{"formula": "Co3 Pd3 Sb2", "sg": "P4mm, No. 99", "xc": "DFT (PBEsol)", "remark": "another spin order may be lower", "magnetic moment [μB per formula unit]": 1.61}
{"formula": "I9 Rb3 Rh2", "sg": "P6_3/mmc, No. 194", "xc": "vdW-DF-cx", "magnetic moment [μB per formula unit]": 0.00}